Simulation summary

Q: What does DFT-r2SCAN give for the (10-11) surface of Zr2VFe3 (R-3m) (ending in half a plane of Fe over Zr)?
A: The γ_surf is 2.49 J m⁻².

Q: What does DFT-r2SCAN give for Hf2ZrC2 (R-3m)?
A: The mean Hf on-site force constant is 231 N/m, the mean Zr on-site force constant is 273 N/m and the mean C on-site force constant is 217 N/m.

Task: estimate the DFT-r2SCAN result for Ti3V3N (Fd-3m).
Answer: number of electrons in occupied 3d states per Ti atom 2.8, occupied Ti 3d band center relative to the Fermi level -1.49 eV, number of electrons in occupied 3d states per V atom 4.0, occupied V 3d band center relative to the Fermi level -1.23 eV, number of electrons in occupied 2p states per N atom 4.2 and occupied N 2p band center relative to the Fermi level -4.70 eV

Task: estimate the DFT-r2SCAN result for Ti3Fe2Ru (P4/mmm).
Answer: bare Drude plasma energy 3.27 eV, unscreened plasma energy (minimum over polarisation directions) 1.78 eV, energy of the lowest plasmon mode 10.76 eV, total solar absorptance of an opaque surface 43 %, light transmittance τ_v of a 10 nm layer 13 % and hyperbolic bandwidth 0.00 eV

Task: estimate the DFT-r2SCAN result for CaMo2Si2C (P4/mmm).
Answer: bare Drude plasma energy 3.67 eV, unscreened plasma energy (minimum over polarisation directions) 2.65 eV, energy of the lowest plasmon mode 18.56 eV, −Re(ε)/Im(ε) at a wavelength of 633 nm 0.03, total solar absorptance of an opaque surface 46 % and light transmittance τ_v of a 10 nm layer 23 %

Q: What does DFT-PBEsol give for MgCd3Te4 (P-43m)?
A: The ΔH_f is -0.49 eV per atom.

Q: What does MEAM (force field) give for MnFe4Ni3 (C2)?
A: The average volume per atom is 11.7 Å3/atom.

Task: estimate the HSE06 with spin–orbit coupling result for the ZnTe0.6875Se0.3125/Zn0.1875Cd0.125Mg0.6875Se interface on InP(001).
Answer: CBO (Zn0.1875Cd0.125Mg0.6875Se − ZnTe0.6875Se0.3125) -0.278 eV, VBO (ZnTe0.6875Se0.3125 − Zn0.1875Cd0.125Mg0.6875Se) 1.33 eV, calculated band gap E_g of ZnTe0.6875Se0.3125 1.85 eV and calculated band gap E_g of Zn0.1875Cd0.125Mg0.6875Se 2.90 eV